First-principles data

* ordered P2Se0.5Te2.5 [C2/m]: r2SCAN meta-GGA cell volume V (20 atoms) 527.9 Å³
* ordered Ga0.5Al0.5GeSi2Te [R3m]: r2SCANh conventional cell volume (hexagonal axes, 30 atoms) 750.3 Å³, volume per atom 25.01 Å³
* ZrN [P6_3/mmc]: PET-MAD-S 1.6 (machine-learned potential) cell volume 48.07 Å³, number of formula units Z 2, volume per atom 12.02 Å³
* B3 BeS: DFT-LDA unit cell volume (8 atoms) 110.4 Å³